First-principles data

Crystal; Symmetry; Functional; Result
Al3Na5F14; No. 128; revTPSS; unit cell volume (44 atoms) 525.8 Å³
Ni4Si; No. 87; DFT-r2SCAN; "conventional cell volume 104.2 Å³; number of formula units Z 2"
Zn2Ca3O5; No. 36; DFT-r2SCAN; "unit cell volume 2091 Å³; number of formula units Z 16"
Pt3In; I4/mmm; PET-OMat-S (machine-learned potential); "cell volume V 133.7 Å³; number of atoms in the cell 8; volume per atom 16.71 Å³"
cubic SrHfO3; Pm-3m; PW91; unit cell volume (Z = 1) 71.50 Å³
RbNa2CuO2; I4mm; PET-MAD-S 1.6+D3(BJ) (machine-learned potential); "cell volume V 200.6 Å³; number of atoms in the cell 12"
GeZnSSe; No. 38; rev-vdW-DF2; "unit cell volume (8 atoms) 162.0 Å³; volume per atom 20.26 Å³"
anti-CdCl2-type cesium oxide; -; DFT-PBEsol; "unit cell volume (hexagonal axes) 303.7 Å³; number of formula units Z 3; volume per atom 33.74 Å³"
CuMn3Cr2P6O24; No. 1; r²SCAN+U; "volume of the conventional unit cell (36 atoms) 415.4 Å³; volume per atom 11.54 Å³"
Ga2InAgLa; No. 5; mBEEF; "cell volume V 220.6 Å³; number of atoms in the cell 10"
Fe2OCl4; No. 8; r²SCAN+U+rVV10; unit cell volume (Z = 2) 312.8 Å³
PbSi7; No. 6; DFT-PBE; unit cell volume (16 atoms) 359.6 Å³
GaIr2Mn; No. 225; PET-OMat-S (machine-learned potential); "cell volume 224.7 Å³; number of atoms in the cell 16"
iron(III) selenide (Fe2Se3); No. 44; DFT-r2SCAN; "unit cell volume 244.2 Å³; number of formula units Z 2; volume per atom 24.42 Å³"
Gd2LiSiB3O10; No. 7; DFT-r2SCAN; "unit cell volume (34 atoms) 327.4 Å³; volume per atom 9.630 Å³"
AlCaLiN2; No. 14; DFT-r2SCAN; "unit cell volume 227.6 Å³; number of formula units Z 4"
Mg4SSeTe2; No. 8; PET-OMAD-S (machine-learned potential); "cell volume V 911.3 Å³; number of formula units Z 4; volume per atom 28.48 Å³"
SnGe2N4; Imma; PET-OMAD-S (machine-learned potential); "unit cell volume 308.8 Å³; number of atoms in the cell 28"
RuCo; No. 123; DFT-PBEsol; "cell volume 23.44 Å³; number of atoms in the cell 2"
Th27As2O51; No. 119; DFT-r2SCAN; "cell volume V 2461 Å³; number of atoms in the cell 160"
chalcopyrite copper gallium sulfide; No. 122; DFT-r2SCAN; "volume of the unit cell 297.0 Å³; number of formula units Z 4"
B1 tantalum carbide; -; revTPSS; "cell volume 88.35 Å³; number of formula units Z 4"
gallium niobate (GaNbO4); No. 65; DFT-PBEsol; unit cell volume (12 atoms) 130.6 Å³
hexagonal ReB2; P63/mmc; rev-vdW-DF2; "conventional cell volume 54.72 Å³; number of formula units Z 2"